Calculated properties

aluminium monoxycarbide (Al2CO) in R-3m was studied in r2SCAN meta-GGA (remark: without LO-TO splitting), where its highest Γ-point phonon frequency equals 786 cm⁻¹.